At the r2SCAN level, Ti4Al2ON [P-3m1, trigonal] (remark: metallic, and in good metals electrons carry most of the heat) shows a bulk over shear modulus of 1.44, a longitudinal sound speed of 8.54 km/s, a transverse sound speed of 5.13 km/s, a mean sound speed of 5.68 km/s, a Debye temperature of 720 K and a minimum lattice thermal conductivity of 1.9 W/(m K).
At the r2SCAN level, Ti4Co4Si7 [I4/mmm] (remark: metallic, and in good metals electrons carry most of the heat) shows a bulk over shear modulus of 1.50, a longitudinal sound speed of 8.27 km/s, a transverse sound speed of 4.91 km/s, a mean sound speed of 5.44 km/s, a Debye temperature of 696 K and a minimum lattice thermal conductivity of 1.9 W/(m K).
According to r2SCAN, the V-W-Mo compound VW4Mo3 [Immm, orthorhombic] (remark: metallic, and in good metals electrons carry most of the heat) has a bulk over shear modulus of 2.12, a longitudinal sound speed of 5.70 km/s, a transverse sound speed of 3.07 km/s, a mean sound speed of 3.43 km/s, a Debye temperature of 409 K and a minimum lattice thermal conductivity of 1.1 W/(m K).
According to r2SCAN, the lanthanum vanadium iridium germanide La2VIr3Ge4 [P-4m2, tetragonal] (remark: metallic, and in good metals electrons carry most of the heat) has a bulk over shear modulus of 3.37, a longitudinal sound speed of 4.36 km/s, a transverse sound speed of 2.01 km/s, a mean sound speed of 2.26 km/s, a Debye temperature of 252 K and a minimum lattice thermal conductivity of 0.65 W/(m K).
According to r2SCAN+rVV10, C18H18Cl2F4N2Pd [P-1, triclinic] has a bulk over shear modulus of 3.27, a longitudinal sound speed of 3.16 km/s, a transverse sound speed of 1.47 km/s, a mean sound speed of 1.66 km/s, a Debye temperature of 227 K and a minimum lattice thermal conductivity of 0.72 W/(m K).
According to r2SCAN, the Co-Rh-Ga compound CoRh2Ga3 [P4/mmm, tetragonal] (remark: metallic, and in good metals electrons carry most of the heat) has a bulk over shear modulus of 2.32, a longitudinal sound speed of 5.53 km/s, a transverse sound speed of 2.89 km/s, a mean sound speed of 3.24 km/s, a Debye temperature of 410 K and a minimum lattice thermal conductivity of 1.1 W/(m K).
According to r2SCAN, the Sc-Ir-Pd compound Sc4IrPd2 [R-3m, rhombohedral] (remark: metallic, and in good metals electrons carry most of the heat) has a bulk over shear modulus of 2.17, a longitudinal sound speed of 4.86 km/s, a transverse sound speed of 2.59 km/s, a mean sound speed of 2.90 km/s, a Debye temperature of 321 K and a minimum lattice thermal conductivity of 0.77 W/(m K).
According to r2SCAN, the yttrium magnesium iridium oxide Y2MgIrO6 [P2_1/c, monoclinic] has a bulk over shear modulus of 2.44, a longitudinal sound speed of 6.28 km/s, a transverse sound speed of 3.23 km/s, a mean sound speed of 3.62 km/s, a Debye temperature of 479 K and a minimum lattice thermal conductivity of 1.4 W/(m K).
According to r2SCAN, the Sr-Mg-Ag-Zn compound SrMgAgZn2 [Imm2, orthorhombic] (remark: metallic, and in good metals electrons carry most of the heat) has a bulk over shear modulus of 2.67, a longitudinal sound speed of 3.73 km/s, a transverse sound speed of 1.86 km/s, a mean sound speed of 2.09 km/s, a Debye temperature of 221 K and a minimum lattice thermal conductivity of 0.52 W/(m K).
According to r2SCAN, the Zr-Ti-Zn compound Zr2Ti2Zn [C2/c, monoclinic] (remark: metallic, and in good metals electrons carry most of the heat) has a bulk over shear modulus of 2.76, a longitudinal sound speed of 4.85 km/s, a transverse sound speed of 2.40 km/s, a mean sound speed of 2.69 km/s, a Debye temperature of 301 K and a minimum lattice thermal conductivity of 0.76 W/(m K).
At the r2SCAN level, the Mg-Pd-Pt compound MgPd4Pt2 [C2/m, monoclinic] (remark: metallic, and in good metals electrons carry most of the heat) shows a bulk over shear modulus of 2.89, a longitudinal sound speed of 4.50 km/s, a transverse sound speed of 2.19 km/s, a mean sound speed of 2.46 km/s, a Debye temperature of 296 K and a minimum lattice thermal conductivity of 0.81 W/(m K).
At the r2SCAN+rVV10 level, the nickel aluminum selenide Ni5AlSe2 [I4/mmm, tetragonal] (remark: metallic, and in good metals electrons carry most of the heat) shows a bulk over shear modulus of 1.50, a longitudinal sound speed of 4.02 km/s, a transverse sound speed of 2.39 km/s, a mean sound speed of 2.65 km/s, a Debye temperature of 324 K and a minimum lattice thermal conductivity of 0.83 W/(m K).
At the r2SCAN level, Fe2Co [I4/mmm] (remark: metallic, and in good metals electrons carry most of the heat) shows a bulk over shear modulus of 1.86, a longitudinal sound speed of 6.40 km/s, a transverse sound speed of 3.58 km/s, a mean sound speed of 3.99 km/s, a Debye temperature of 526 K and a minimum lattice thermal conductivity of 1.5 W/(m K).
At the r2SCAN level, the Fe-Zn compound Fe3Zn [Cmmm, orthorhombic] (remark: metallic, and in good metals electrons carry most of the heat) shows a bulk over shear modulus of 2.25, a longitudinal sound speed of 5.56 km/s, a transverse sound speed of 2.94 km/s, a mean sound speed of 3.28 km/s, a Debye temperature of 425 K and a minimum lattice thermal conductivity of 1.2 W/(m K).
At the r2SCAN level, ponomarevite (K4Cu4OCl10) shows a bulk over shear modulus of 2.45, a longitudinal sound speed of 3.08 km/s, a transverse sound speed of 1.58 km/s, a mean sound speed of 1.77 km/s, a Debye temperature of 181 K and a minimum lattice thermal conductivity of 0.41 W/(m K).
According to r2SCAN, Sr3CaRhO6 [R-3c] has a bulk over shear modulus of 1.81, a longitudinal sound speed of 6.04 km/s, a transverse sound speed of 3.41 km/s, a mean sound speed of 3.79 km/s, a Debye temperature of 467 K and a minimum lattice thermal conductivity of 1.2 W/(m K).
According to r2SCAN, the cerium rhodium silicide CeRhSi3 [I4mm, tetragonal] (remark: metallic, and in good metals electrons carry most of the heat) has a bulk over shear modulus of 1.86, a longitudinal sound speed of 5.77 km/s, a transverse sound speed of 3.23 km/s, a mean sound speed of 3.59 km/s, a Debye temperature of 412 K and a minimum lattice thermal conductivity of 1.0 W/(m K).
At the r2SCAN level, the Cu-Au-Zn-Al compound CuAu4Zn2Al [R-3m, rhombohedral] (remark: metallic, and in good metals electrons carry most of the heat) shows a bulk over shear modulus of 5.89, a longitudinal sound speed of 3.57 km/s, a transverse sound speed of 1.33 km/s, a mean sound speed of 1.51 km/s, a Debye temperature of 180 K and a minimum lattice thermal conductivity of 0.56 W/(m K).
At the r2SCAN level, the zirconium gold boride ZrAuB [Cmcm, orthorhombic] (remark: metallic, and in good metals electrons carry most of the heat) shows a bulk over shear modulus of 1.73, a longitudinal sound speed of 5.40 km/s, a transverse sound speed of 3.08 km/s, a mean sound speed of 3.43 km/s, a Debye temperature of 419 K and a minimum lattice thermal conductivity of 1.1 W/(m K).
According to r2SCAN, La2Pd3AgAs4 [P-4m2] (remark: metallic, and in good metals electrons carry most of the heat) has a bulk over shear modulus of 3.27, a longitudinal sound speed of 4.28 km/s, a transverse sound speed of 1.99 km/s, a mean sound speed of 2.25 km/s, a Debye temperature of 246 K and a minimum lattice thermal conductivity of 0.62 W/(m K).
According to r2SCAN, BaMo3O10 [P21/c] has a bulk over shear modulus of 1.65, a longitudinal sound speed of 4.28 km/s, a transverse sound speed of 2.48 km/s, a mean sound speed of 2.75 km/s, a Debye temperature of 341 K and a minimum lattice thermal conductivity of 0.89 W/(m K).
According to r2SCAN+U, FeGaTeO6 [P-31c, trigonal] has a bulk over shear modulus of 1.93, a longitudinal sound speed of 7.23 km/s, a transverse sound speed of 4.00 km/s, a mean sound speed of 4.46 km/s, a Debye temperature of 605 K and a minimum lattice thermal conductivity of 1.8 W/(m K).
According to r2SCAN, MnAu3Zn2 [P4/mmm] (remark: metallic, and in good metals electrons carry most of the heat) has a bulk over shear modulus of 5.19, a longitudinal sound speed of 3.48 km/s, a transverse sound speed of 1.36 km/s, a mean sound speed of 1.54 km/s, a Debye temperature of 183 K and a minimum lattice thermal conductivity of 0.54 W/(m K).
According to r2SCAN, the Mn-Co compound MnCo3 [P4/mmm, tetragonal] (remark: metallic, and in good metals electrons carry most of the heat) has a bulk over shear modulus of 1.70, a longitudinal sound speed of 6.13 km/s, a transverse sound speed of 3.52 km/s, a mean sound speed of 3.91 km/s, a Debye temperature of 515 K and a minimum lattice thermal conductivity of 1.4 W/(m K).